DFT results

FeVO4 (space group P-1) | r2SCANh | magnetic moment per formula unit 0.00 μB
FeRh2In (space group Fm-3m) | r2SCAN+rVV10 | magnetic moment per formula unit 4.50 μB
orthorhombic HfK₂O₃ (space group Cmc2₁, No. 36) | r²SCAN | magnetic moment per formula unit 0.00 μB
ThUCd6 (space group P-6m2) | GGA-PBE | magnetic moment per formula unit 0.00 μB
tetragonal Zn₃Pd₁₂Mn (space group P4/mmm, No. 123) | r²SCAN | magnetic moment per formula unit 5.24 μB
orthorhombic SnGa₂BeAs₄ (space group Pmn2₁, No. 31) | r²SCAN | magnetic moment per formula unit 0.00 μB
tetragonal Ga₄W₂Ge (space group P4/mbm, No. 127) | r2SCAN+rVV10 | magnetic moment per formula unit 0.00 μB
Ba2YRe2Co2Si4 (space group I-4m2) | r²SCAN | magnetic moment per formula unit 0.00 μB
tetragonal Fe₂YGe₂ (space group I4/mmm, No. 139) | r²SCAN | magnetic moment per formula unit 5.29 μB
rhombohedral Ni₄Li₃F₁₈ (space group R3, No. 146) | r2SCAN+U (remark: the magnetic order is undecided) | magnetic moment per formula unit 3.0 μB
Fe2Ni2Cu (space group C2/m) | r²SCAN | magnetic moment per formula unit 7.16 μB
Ag2BeSiO4 (space group I-4) | r²SCAN | magnetic moment per formula unit 0.00 μB
monoclinic GdSbO₄ (space group P2/c, No. 13) | GGA-PBEsol (remark: another spin order may be lower) | magnetic moment per formula unit 7.00 μB
rhombohedral Sn₂LiSb₂ (space group R3̄m, No. 166) | vdW-DF-cx | magnetic moment per formula unit 0.00 μB
Er3Ag3Sb4 (space group I-43d) | r²SCAN (remark: 4f moments left out) | magnetic moment per formula unit 0.00 μB
rhombohedral Ra₆YAcB₆O₁₈ (space group R3̄, No. 148) | PBE0 | magnetic moment per formula unit 0.00 μB